Simulation summary

TiNb2O6 [P-3m1, trigonal] | LDA (remark: another spin order may be lower) | net magnetic moment: 1.84 μB/formula unit
Mn3Sm2Sb4S12 [C2/m, monoclinic] | PBE+D3 (remark: D3 may have made this false; in its own antiferromagnetic order; 4f moments left out) | net magnetic moment: 0.00 μB per formula unit
CuCo4Sc [F-43m, cubic] | r²SCAN | total magnetic moment: 5.97 μB/formula unit
Cu3SF [P1, triclinic] | r2SCAN+rVV10 | total magnetic moment per formula unit: 0.00 μB
RhRuY2 [Fm-3m, cubic] | r²SCAN | net moment: 0.00 μB per formula unit
potassium tin triiodide [Pnma, orthorhombic] | r²SCAN | total spin moment: 0.00 μB/formula unit
double perovskite MnNiTl2O6 | r2SCAN+U | total spin moment: 5.0 μB per formula unit
Ag3HSe2O8 [P1, triclinic] | r²SCAN | total magnetic moment: 0.00 μB per formula unit
ZnMgLi2As2 [P-4m2, tetragonal] | r²SCAN | net moment: 0.00 μB per formula unit
Cu4AgU [F-43m, cubic] | PBEsol (remark: not the ground state) | net magnetic moment: 1.41 μB per formula unit
HfSc3 [Pmm2, orthorhombic] | r²SCAN | net moment per formula unit: 0.00 μB
gallium monoselenide [P-3m1, trigonal] | vdW-DF-cx | net magnetic moment: 0.00 μB per formula unit